Compound  Space group  Theory  Formation energy from the elements [eV atom⁻¹]  experiment
paraelectric antimony sulfide iodide  Pnma, #62  r2SCAN+rVV10  -0.38  SbSI (phase not stated): formation enthalpy -25.4 kcal/mol (vapour pressure measurement)
Zn$_{3}$Ir$_{2}$La$_{3}$  Cmcm, #63  DFT (r2SCAN)  -0.59  -